Computed values

| formula | space group | functional | phonon entropy S_ph(50 K) [J/(mol K)] | phonon entropy S_ph(100 K) [J/(mol K)] | phonon entropy S_ph(200 K) [J/(mol K)] | phonon entropy S_ph(298 K) [J/(mol K)] | phonon entropy S_ph(600 K) [J/(mol K)] | phonon entropy S_ph(1000 K) [J/(mol K)] |
|---|---|---|---|---|---|---|---|---|
| LaIrP | I41md | r²SCAN | 16.5 | 45.0 | 86.1 | 113.7 | 164.1 | 202.2 |
| BiRhO3 | Pnma | r²SCAN | 12.0 | 35.5 | 81.0 | 118.5 | 196.0 | 257.5 |
| ordered CdTe0.2Se0.8 | P3m1 | r²SCAN+rVV10 | 19.0 | 40.4 | 70.2 | 89.2 | 123.4 | 148.8 |
| Cu2HgSiSe2S2 | C2 | r²SCAN | 46.4 | 111.2 | 212.0 | 281.6 | 414.4 | 514.4 |
| terbium chromate(V) (TbCrO4) | I4122 | r²SCAN+U | 7.8 | 31.8 | 82.2 | 123.6 | 211.8 | 283.8 |
| V3O2F5 | Immm | r²SCAN+U | 13 | 45 | 123 | 193 | 345 | 467 |
| BiMnVO5 | P-1 | r²SCAN+U | 16.8 | 52.8 | 122.4 | 179.2 | 299.2 | 396.0 |
| Ga2CrSbO8 | Cmmm | r²SCAN+U | 7 | 37 | 116 | 193 | 367 | 511 |
| Sr2FeRhO6 | R-3 | r²SCAN+U | 15 | 59 | 151 | 226 | 382 | 505 |
| Ag7ZnF12 | R-3 | r²SCAN | 124 | 290 | 546 | 724 | 1056 | 1308 |
| FeHfSbO6 | P42nm | r²SCAN+U | 8.1 | 36.0 | 101.7 | 162.0 | 295.2 | 404.1 |
| ordered Mg0.5Hg0.25Cd0.25S | I-42m | r²SCAN | 10.6 | 24.2 | 47.8 | 65.0 | 98.0 | 123.2 |